Within HSE06 hybrid DFT, rhombohedral AlIn2Y2N5 (space group R-3m, rhombohedral) is found to have a volume of the unit cell (hexagonal axes, 30 atoms) of 372.5 Å³.

Within r2SCAN meta-GGA, orthorhombic ZnCdO2 (space group Pmn21, orthorhombic) is found to have a volume of the unit cell (8 atoms) of 109.8 Å³.

cubic GaInHf6N (space group F-43m, cubic) was studied in r2SCAN meta-GGA, where its volume of the unit cell (Z = 4) equals 676.7 Å³ and its volume per atom equals 18.80 Å³.

Within DFT (PBEsol), monoclinic Bi2SrBaB2S8 (space group Cm, monoclinic) is found to have a volume of the unit cell of 642.6 Å³, a number of atoms in the cell of 28 and a volume per atom of 22.95 Å³.

Within SOGGA11, Hg2TeS (space group P-4m2) is found to have a volume of the unit cell of 134.5 Å³ and a number of formula units Z of 1.

LiLaAl2 (space group Fm-3m) was studied in r2SCAN meta-GGA, where its volume of the unit cell (Z = 4) equals 363.4 Å³.

Pd (space group Fm-3m) was studied in DFT (PBEsol), where its volume of the unit cell (4 atoms) equals 58.11 Å³.

monoclinic CdLiI3 (space group C2/m, monoclinic) was studied in rev-vdW-DF2, where its volume of the unit cell (Z = 4) equals 734.7 Å³.

beta-silver molybdate was studied in revPBE, where its volume of the unit cell (Z = 8) equals 879.2 Å³.

Within r2SCAN meta-GGA, Ti3Nb (space group Pmmn) is found to have a volume of the unit cell of 139.4 Å³ and a number of atoms in the cell of 8.

tetragonal Ni3Li4O3F4 (space group I4/mmm, tetragonal) was studied in r²SCAN+U, where its volume of the unit cell (28 atoms) equals 242.2 Å³ and its volume per atom equals 8.650 Å³.

monoclinic InIr (space group C2/m, monoclinic) was studied in DFT (PBEsol), where its volume of the unit cell (Z = 10) equals 359.0 Å³ and its volume per atom equals 17.95 Å³.

tetragonal Rh2KP2 (space group I4/mmm, tetragonal) was studied in DFT (PBEsol), where its volume of the unit cell equals 194.0 Å³ and its number of atoms in the cell equals 10.

MgGa2S2Te2 (space group P1) was studied in r2SCAN meta-GGA, where its volume of the unit cell equals 191.5 Å³ and its number of atoms in the cell equals 7.

Within DFT-LDA, tetragonal TiScN2 (space group P4/mmm, tetragonal) is found to have a volume of the unit cell (4 atoms) of 39.45 Å³.

Within PBE+U, orthorhombic CrLa4LiO8 (space group Cmmm, orthorhombic) is found to have a volume of the unit cell of 376.3 Å³ and a number of atoms in the cell of 28.

orthorhombic Ag2Ir4B3 (space group Amm2, orthorhombic) was studied in r2SCAN meta-GGA, where its volume of the unit cell (18 atoms) equals 225.2 Å³.

Within PET-OMAD-S (machine-learned potential), rhombohedral perovskite potassium niobate is found to have a volume of the unit cell (hexagonal axes) of 193.0 Å³ and a number of atoms in the cell of 15.

Within DFT (PBEsol), tetragonal AuCsC2 (space group P4/mmm, tetragonal) is found to have a volume of the unit cell (Z = 1) of 115.8 Å³.

cubic InBTeF4 (space group F-43m, cubic) was studied in DFT (PBE), where its volume of the unit cell (Z = 4) equals 459.3 Å³.

tetragonal Pt5ScSb (space group P4/mmm, tetragonal) was studied in MACE-MPA-0 (machine-learned potential), where its volume of the unit cell equals 123.8 Å³ and its number of atoms in the cell equals 7.

CdSe (space group Fm-3m) was studied in PET-MAD-S 1.6 (machine-learned potential), where its volume of the unit cell (Z = 4) equals 183.4 Å³ and its volume per atom equals 22.92 Å³.

TiCoCuIn (space group F-43m) was studied in PET-OMat-S (machine-learned potential), where its volume of the unit cell equals 234.0 Å³ and its number of formula units Z equals 4.

Within DFT (PBE), xenotime yttrium phosphate is found to have a volume of the unit cell (24 atoms) of 293.7 Å³ and a volume per atom of 12.24 Å³.